First-principles data

Tb₂MnSe₄ (Pnma, orthorhombic); HSE (remark: 4f levels left out); computed min. direct gap: 2.61 eV; computed electronic band gap Eg with SOC included: 2.52 eV
Ag₂HgSiS₄ (I4̄2m, tetragonal); r²SCAN; maximum squared thickness-shear coupling factor: 6.5 %; largest effective e31 of a substrate-clamped film: 0.49 C m⁻²; energy-harvesting figure of merit FOM_max: 2.1 GPa
LiNdP₄N₈ (Pnma, orthorhombic); r²SCAN; isochoric specific heat capacity (298 K): 0.512 J/g·K
Rb2AgSb (Cmcm); r²SCAN+rVV10; isochoric specific heat capacity (298 K): 0.245 J/g·K
NbVFe₂Sb₂ (Pm, monoclinic); r²SCAN; shear elastic modulus: 71.4 GPa; Young modulus: 179 GPa; Poisson coefficient: 0.26; density: 8.20 g cm⁻³; bulk modulus −V(∂P/∂V): 123 GPa; universal anisotropy index (5G_V/GR + KV/KR − 6): 0.55
Sc₃MgN (Pm3̄m, cubic); r²SCAN; electric field gradient Vzz at Sc: -5.69 ×10²¹ V/m²; Sc-site field-gradient asymmetry parameter: 0.00; absolute value of the nuclear quadrupole coupling constant of scandium: 30.2 MHz; highest NQR transition frequency for Sc: 6.48 MHz; electric field gradient Vzz at Mg: 0.00 ×10²¹ V/m²; electric field gradient Vzz at N: 0.00 ×10²¹ V/m²
Ca₃PBr₃ (Pm3̄m, cubic); r²SCAN+D3(BJ)-ATM; lowest ω_opt(Γ) (< 0 if imaginary): 43.91 cm^-1; orientationally averaged electronic relative permittivity εr,∞: 4.497; directionally averaged long-wavelength refractive index: 2.120; signed birefringence (nε − nω): 0.000
Sc3Te4 (C2/m); r²SCAN+rVV10; D(EF): 0.33 per eV per atom
ordered CaGa₀.₈Al₀.₂ (P4/mmm, tetragonal); r²SCAN; average Bader charge of Ca: 1.30 e; average Bader charge of Ga: -1.32 e; average Bader charge of Al: -1.21 e
V₂AlN (P6₃/mmc, hexagonal), (202̄1)-oriented surface; r²SCAN; E_surf: 1.99 J/m²
fcc platinum(110)/zircon-type hafnium silicate (101), fit 2; r²SCAN+rVV10 (remark: this method failed a lab check: work of separation); interface separation energy: 1.46 J/m²
ZrNiZn₄ (Pmma, orthorhombic); PBEsol+DMFT at 600 K with a fixed double counting, paramagnetic; DMFT spectral gap in the paramagnetic state: 0.0 eV; m*/m_band (DMFT): 1.10; electronic specific heat coefficient γ per formula unit from dynamical mean-field theory: 7.1 mJ/(mol K²); largest equal-time local moment ⟨m_z²⟩^(1/2) from dynamical mean-field theory (DMFT): 0.93 Bohr magnetons; maximum single-axis long-lived local moment of the paramagnetic phase from DMFT: 0.00 Bohr magnetons
amorphous gallium-arsenic-selenium (30 at.% Ga, 21 at.% As and 49 at.% Se); r²SCAN+rVV10 (remark: a learned potential made the glass; this method failed its lab check; its conductivities tend to be low); 600 K thermal conductivity by the Allen-Feldman (AF) method: 0.216 W m⁻¹ K⁻¹
Cs₂MnSnCl₆ (Fm3̄m, cubic); r²SCAN+U+rVV10; number of electrons in occupied 5p states per Sn atom: 1.4; number of electrons in occupied 3p states per Cl atom: 5.6; occupied Cl 3p band center relative to the valence band maximum: -2.95 eV
SrGeSe₂ (C2/c, monoclinic); r²SCAN+rVV10; formation energy from the elements: -1.25 eV/atom
hexagonal molybdenum disulfide (0001)/gallium selenide (0001) (P6₃/mmc); r²SCAN+rVV10 with HSE06 band edges; valence band discontinuity ΔEv (positive if higher in MoS₂): -0.32 eV; conduction band discontinuity ΔEc (positive if higher in MoS₂): -0.67 eV
rhombohedral germanium telluride; r²SCAN+D4; formation energy from the elements: -0.04 eV/atom [experiment: formation enthalpy -32.64 kJ/mol (298 K)]
K₃Tl₂CaO₆ (C2/m, monoclinic); r²SCAN; formation energy from the elements: -1.46 eV/atom
C₁₂H₁₆N₆O₆ (P2₁/c, monoclinic); r²SCAN+rVV10; mean C Bader volume: 7.9 Å³; mean H Bader volume: 6.0 Å³; mean O Bader volume: 15.5 Å³; mean N Bader volume: 11.0 Å³
YPt₂B (P6₂22, hexagonal); r²SCAN; density: 12.49 g cm⁻³; formation energy with respect to competing phases: -83 meV/atom; cohesive energy of the solid: 6.52 eV/atom; density of states at the Fermi level: 0.20 per eV per atom
Ti₇W₆O₃₀ (P1, triclinic); r²SCAN+U; bulk elastic modulus: 93 GPa
Lu₃InS (Pm3̄m, cubic), at the lattice parameters of Sc₃InS; LAK; N(E) within ~0.2 eV of EF: 0.385 states/eV per atom
Pt5Ag (P4/mmm); HSE (remark: doubtful); N(E) within ~0.2 eV of EF: 0.899 states/eV per atom
Hf₄Co₂Zn₅ (P2/m, monoclinic); r²SCAN; bulk resistivity times mean free path along the axis where the product is largest: 26.9 ×10⁻¹⁶ Ω m²